{"formula": "Ba3Ga2Sb4", "sg": "#12", "xc": "HSE06 + spin-orbit coupling", "thermoelectric power of the undoped crystal along its least conducting principal axis at 600 K [μV K⁻¹]": 3, "thermoelectric power of the undoped crystal along its least conducting principal axis at 900 K [μV K⁻¹]": 18}
{"formula": "NbSi2 on BP(110)", "xc": "r2SCAN meta-GGA", "γ_int [J m-2]": 2.18}
{"formula": "La6BiSe7", "sg": "#146", "xc": "r2SCAN meta-GGA", "crystal density [g/cm³]": 6.77, "energy above the convex hull of competing phases [meV atom⁻¹]": 26, "energy of cohesion [eV per atom]": 5.28, "density of states at the Fermi level [per eV per atom]": 0.62}
{"formula": "Rb3K2CuSb2", "sg": "#166", "xc": "r2SCAN+rVV10", "size of the Cu NMR quadrupolar coupling C_Q [MHz]": 46.7, "highest pure quadrupole resonance frequency of copper [MHz]": 23.4, "electric field gradient V_zz at Sb [×10²¹ V/m²]": 1.24, "antimony electric field gradient (EFG) asymmetry parameter": 0.00, "size of the Sb NMR quadrupolar coupling C_Q [MHz]": 16.2, "highest pure quadrupole resonance frequency of antimony [MHz]": 4.87}